DFT results

[G₀W₀@HSE06 with spin-orbit coupling] Sn₆Te₅ in C2/m: signed inversion gap at the G0W0 level (negative when bands are inverted) = 0.41 eV, energy margin of the class assignment at the G0W0 level = 0.41 eV